crystal & symmetry & theory & result \\
\hline
Sn2SiGeO8 & I-4m2 & r2SCAN+D3(BJ)-ATM & cell volume 262.5 Å³; number of atoms in the cell 24 \\
Sr2Al2Ge3 & C2/m & r²SCAN & cell volume (Z = 4) 702.0 Å³ \\
Sc3ZrC2NH2 & R3m & r²SCAN & cell volume (hexagonal axes, Z = 3) 307.8 Å³ \\
Hf2Ti2CN3 & P4mm & PET-OMat-S (machine-learned potential) & cell volume (Z = 1) 87.69 Å³ \\
TcCo & P4/mmm & r²SCAN & cell volume (2 atoms) 24.76 Å³ \\
Ag5Cl3Br2 & Immm & PET-OMat-S (machine-learned potential) & cell volume 463.1 Å³; number of formula units Z 2; volume per atom 23.15 Å³ \\
CaZn2Ge2 & I4/mmm & GGA-PBEsol & cell volume 188.5 Å³; number of formula units Z 2 \\
Zn3CdS3Se & Amm2 & PET-MAD-S 1.6 (machine-learned potential) & cell volume 347.9 Å³; number of formula units Z 2 \\
SmMnSbO & P4/nmm & r²SCAN & cell volume (Z = 2) 162.6 Å³ \\
V5Ge2B & I4/mcm & r²SCAN & cell volume 396.8 Å³; number of formula units Z 4 \\
TaNb4Mn5 & P4/mmm & MACE-MPA-0 (machine-learned potential) & cell volume 144.3 Å³; number of formula units Z 1; volume per atom 14.43 Å³ \\
Ag4ZnCdO8 & F-43m & SevenNet-l3i5 (machine-learned potential) & cell volume (56 atoms) 765.8 Å³ \\
Mg2SeTe & I-42d & GGA-PBEsol & cell volume 472.6 Å³; number of formula units Z 4 \\
KCu4MgV3O13 & P21/m & r2SCAN+U & cell volume 529.8 Å³; number of atoms in the cell 44; volume per atom 12.04 Å³ \\
Cs2CuCl3Br & I4mm & r2SCAN+D3(BJ) & cell volume 427.6 Å³; number of formula units Z 2; volume per atom 30.54 Å³ \\
HgIn2SeTe3 & P1 & PET-OMat-S (machine-learned potential) & cell volume 250.4 Å³; number of formula units Z 1; volume per atom 35.77 Å³ \\